Crystal; Symmetry; System; Functional; Remark; Formation enthalpy [eV]
KLuW2O8; C2/c; neutral Lu interstitial, 48-atom cell, from the pure elements; optB88-vdW; doubtful: it includes the strain energy of another functional's geometry; 0.49
PdCuGaO4; Imma; neutral Ga-on-Cu antisite, 28-atom cell, from the pure elements; r2SCAN meta-GGA; -; -2.02
tetragonal intermetallic HfZr12Zn3; No. 123; Zr_Zn^{0} (site 1 of 2), 32-atom cell, from the pure elements; HSE06 hybrid DFT; doubtful: it includes the strain energy of another functional's geometry; 1.40
monoclinic PtSeTe; No. 12; v_Se^{0} (site 1 of 2), 36-atom cell, from the pure elements; rVV10; -; 1.64
tetragonal MgPt4PdSb (magnesium platinum palladium antimonide); No. 123; Pd_Sb^{0}, 28-atom cell, from the pure elements; PET-OMAD-S (machine-learned potential); -; 2.20
hexagonal MoW3S6Te2; No. 187; Te_W^{0} (next to 6 S), 36-atom cell, from the pure elements; PET-MAD-S 1.6 (machine-learned potential); doubtful: it includes the strain energy of another functional's geometry; 5.45
monoclinic K2NaGaI4 (potassium sodium gallium iodide); No. 10; Na_K^{0} (site 1 of 2), 32-atom cell, from the pure elements; r2SCAN meta-GGA; -; 0.48
In5Al2P4Sb3; Cm; neutral In vacancy (site 1 of 5), 42-atom cell, from the pure elements; GGA-PBEsol; -; 1.33